Simulation summary

| crystal | space group | system | theory | remark | electronic heat capacity coefficient γ [mJ/(mol K²)] |
|---|---|---|---|---|---|
| orthorhombic distrontium cuprate (Sr2CuO3) | Immm | under uniaxial strain of +2% in the [001] direction | PBEsol+DMFT | doubtful: the run may have ended in a false, metastable or unconverged electronic or spin state | 3.060 |
| trigonal SSe3TaV | P3m1 | - | PBEsol+DMFT | - | 14.226 |
| tetragonal BiCuOPd | P4/nmm | - | PBEsol+DMFT | - | 6.076 |
| rhombohedral Co3NiPt3(11-20) surface | R3m | thickness t = 4.0 Å | PBEsol+DMFT | - | 225.05 |
| monoclinic IrLa2NiRu2 | C2/m | - | PBEsol+DMFT | - | 15.996 |
| tetragonal vanadium diantimonide (VSb2) | I4/mcm | (110) plane strained biaxially by -3%, remaining dimensions unchanged | PBEsol+DMFT | - | 8.409 |
| cubic Co3Cr | Pm-3m | - | PBEsol+DMFT | - | 19.980 |
| hexagonal BiMnSbSc3Zr3 | P-6 | - | PBEsol+DMFT | - | 45.405 |
| orthorhombic CaCo2GeSi | Fmm2 | - | PBEsol+DMFT | - | 5.850 |
| cubic AlCuPtTi(110) surface | F-43m | thickness t = 4.3 Å | PBEsol+DMFT | - | 8.584 |
| TaCrAlC | P-6m2 | (11-20) surface, 4.5 Å film | PBEsol+DMFT | - | 7.664 |
| monoclinic Co2Ni4Pt3 | C2/m | - | PBEsol+DMFT | - | 248.13 |
| cubic AlCoCuTi | F-43m | - | PBEsol+DMFT | - | 11.156 |
| cubic AlCoHfRu | F-43m | - | PBEsol+DMFT | - | 0.664 |
| tetragonal C2Co11NiZn4 | I4mm | - | PBEsol+DMFT | - | 188.8 |
| cubic FeIr12Mn3 | Im-3m | - | PBEsol+DMFT | - | 77.57 |